HSE06 + SOC run on cubic BaSrZrSnO6 in F-43m, free holes finished: Seebeck coefficient at 900 K (doping 1e+18 per cm³) = 836 μV/K, Seebeck coefficient at 900 K (doping 1e+19 per cm³) = 638 μV/K, Seebeck coefficient at 900 K (doping 1e+20 per cm³) = 439 μV/K, Seebeck coefficient at 900 K (doping 1e+21 per cm³) = 241 μV/K
r²SCAN+rVV10 run on Pnnm PtGe2(010) on Fm-3m KF(100) finished: shortest distance across = 2.02 Å, interface dipole = 2.68 eV
r²SCAN+rVV10 run on monoclinic C6H18O6OsP3S6 in C2/c finished: formation energy = -0.51 eV/atom
r²SCAN shifted to the HSE06 gap run on Ca2ZnAsN in P21/m finished: refractive index at long wavelengths = 2.77, electronic permittivity = 7.69, refractive index at 589 nm = 3.19, birefringence at long wavelengths = 0.302, birefringence at 589 nm = 0.474, onset of direct absorption at 1 per μm = 1.87 eV
r²SCAN+rVV10 run on cubic MgAg (110) on a cubic PbF2 (110) substrate (remark: this method failed a lab check: work of separation) finished: work of separation = 0.785 J/m²
r²SCAN + SOC run on In4As3P in Pmm2, electrons (remark: The undoped crystal's own electrons and holes change the coefficient by 10 μV/K or more up to 10¹⁸ per cm³ at 900 K, and the second set's often at heavier doping and lower temperature too. Those values hang on the gap, and on giving electrons and holes the same relaxation time. r2SCAN usually makes a gap too narrow. HSE06 gives these bands a gap of 0.59 eV) finished: Seebeck coefficient at 300 K (doping 1e+19 per cm³) = -35 μV/K
DFT-r2SCAN run on tetragonal Cu2CdMnS4 in I-42m finished: electrons per atom (filled shells, Cu 3d) = 9.6, band centre from the Fermi level (filled shells, Cu 3d) = -2.32 eV, electrons per atom (filled shells, Cd 4d) = 10, band centre from the Fermi level (filled shells, Cd 4d) = -8.34 eV, electrons per atom (filled shells, Mn 3d) = 5.3, band centre from the Fermi level (filled shells, Mn 3d) = -2.90 eV
MVS run on trigonal HfPt3S8 in P-3m1, on the lattice of TiPt3S8 finished: calculated smallest direct gap = 1.532 eV
DFT-r2SCAN run on hexagonal SrTiSi3O9 in P-6c2 finished: largest Pockels coefficient = 1.47 pm/V, largest n3r = 7.68 pm/V, largest n3r over the permittivity along the field = 0.75 pm/V
DFT-r2SCAN run on CoNi2Cu in P4/mmm finished: field gradient Vzz (Co) = 0.54 ×10²¹ V/m², field gradient's asymmetry (Co) = 0.00, quadrupole coupling size (Co) = 5.48 MHz, highest NQR line (Co) = 1.17 MHz, field gradient Vzz (Ni) = 0.18 ×10²¹ V/m², field gradient's asymmetry (Ni) = 0.00
DFT-r2SCAN run on (1 0 1)-oriented triclinic Hg2ReO5 surface in P-1 finished: surface energy = 0.22 J/m2
DFT-HSE06 run on trigonal CsCaNdBr6 in P-31c (remark: 4f levels left out) finished: calculated least direct gap = 5.70 eV
DFT-r2SCAN run on monoclinic Ag2Cl2F in Cc finished: mean Bader basin volume (Ag) = 17.7 Å³, mean Bader basin volume (Cl) = 25.0 Å³, mean Bader basin volume (F) = 15.1 Å³
DFT-r2SCAN run on monoclinic barium carbonate finished: elastic constant (C44) = 16.5 GPa, elastic constant (C55) = 15.0 GPa, elastic constant (C66) = 36.9 GPa, elastic constant (C15) = -12.4 GPa, elastic constant (C25) = -3.1 GPa, elastic constant (C35) = -20.9 GPa
DFT-r2SCAN run on (0 1 0)-oriented orthorhombic CeReB4 surface in Pbam, top layer 2 B, then Ce finished: work function = 3.74 eV
DFT-r2SCAN run on tetragonal Fe3Co2Be in P4/mmm finished: shear modulus = 85 GPa, Young's modulus = 219 GPa
WC run on Li2MnBr2Cl2 in Cmmm, 1 + 1 superlattice finished: volume = 21.3 Å³/atom
r²SCAN+rVV10 shifted to the HSE06 gap run on triclinic C8H10ClNO3 in P-1 finished: refractive index at long wavelengths = 1.79, electronic permittivity = 3.22, refractive index at 589 nm = 1.86, birefringence at long wavelengths = 0.509, birefringence at 589 nm = 0.613, Abbe number = 14
DFT (LDA) run on Mg2Sc6O in Fm-3m finished: lowest optical phonon at the zone centre (negative if imaginary) = 58.08 cm⁻¹
r²SCAN+rVV10 with HSE06 band edges run on orthorhombic ordered BaSe0.8S0.2 in Immm, substitutional N on the Se site, site 4j at 0.5 0 0.1 finished: zero phonon line (hole capture at charge -1) = 1.73 eV, relaxation energy (hole capture at charge -1) = 0.61 eV, mean phonon energy (hole capture at charge -1) = 15 meV, lower bound on the Huang Rhys factor (hole capture at charge -1) = 39.4, classical barrier to nonradiative capture (hole capture at charge -1) = 0.52 eV, emission peak if radiative (hole capture at charge -1) = 1.12 eV
CAM-B3LYP run on cubic LaFeF6 in Fm-3m finished: volume = 19.5 Å³/atom
DFT-PBEsol run on rhombohedral Zr2AlB in R-3m finished: volume = 17.8 Å³/atom
r²SCAN+rVV10 run on AuInSe2 in C2 finished: nearest neighbours (Au–Se) = 2.42 Å, nearest neighbours (In–Se) = 2.59 Å
DFT-r2SCAN run on Tl3Mg2F7 in I4/mmm finished: formation energy = -2.88 eV/atom
PET-OMat, anharmonic (SCPH), at 300 K, on a structure that the potential relaxed and DFT didn't run on BeNi7Sn8(BO3)16 in R-3, temperature: 300 finished: volume at 300 K by SCPH in a learned potential = 9.81 Å³ per atom
MACE-MPA-0 (machine-learned potential) run on cubic Ta2CrCo in Fm-3m, on the lattice of Ta2CrRu finished: lowest optical phonon at the zone centre (negative if imaginary) = 134.5 cm⁻¹
DFT-r2SCAN run on CeCrOSe2 in C2/m finished: density = 6.49 g/cm³
DFT-r2SCAN run on tetragonal Ta3Cr in P4/mmm finished: absorption of a small sphere in water (400 to 700 nm) = 12 μm²/μm³, absorption of a small sphere in water (700 to 1350 nm) = 5.4 μm²/μm³
rVV10 run on rhombohedral V2CSe2 in R-3m finished: density of states within about 0.2 eV of the Fermi level = 0.313 states/eV per atom, shear modulus (Hill average) = 30.05 GPa, Young's modulus (Hill average) = 78.38 GPa, elastic constant C11 = 235.5 GPa, elastic constant C12 = 56.04 GPa, elastic constant C13 = 22.58 GPa
DFT (LDA) run on trigonal Ge4Si5C3 in P3m1, +1.6% biaxial strain in the (0001) plane, other dimensions held finished: density of states within about 0.4 eV of the Fermi level = 0.119 states/eV per atom
DFT-r2SCAN run on tetragonal TbCoGa4Ge in P4/mmm finished: mean energy of a set of vacancies = 0.48 eV
DFT-r2SCAN run on trigonal BaSn2 in P-3m1 finished: shear modulus = 22.1 GPa, Young's modulus = 55.2 GPa, Poisson ratio = 0.25, density = 5.77 g/cm³, hydrostatic bulk modulus = 36.1 GPa, universal anisotropy index = 1.9